Calculated properties

At the PBEsol level, a neutral gallium self-interstitial (Gaᵢ) in GaAlP₂ (P3m1, #156) (36-atom cell) shows a displacement d_max of the most displaced host atom of 0.126 Å.

According to PBE, a neutral arsenic self-interstitial (Asᵢ) in CuAu-ordered GaAlAs₂ (32-atom cell) has a displacement d_max of the most displaced host atom of 0.819 Å.